Calculated properties

DFT-PBE run on InMo6As (Pm-3) finished: volume of the conventional unit cell (8 atoms) = 128.0 Å³
HSE12 run on GaBaSi (P-6m2) finished: cell volume = 79.99 Å³, number of atoms in the cell = 3
DFT-r2SCAN run on PdSr2K3O6 (C2/m) finished: unit cell volume (24 atoms) = 386.4 Å³
rev-vdW-DF2 run on MnCo2Ge (Fm-3m) finished: cell volume (16 atoms) = 184.8 Å³, volume per atom = 11.55 Å³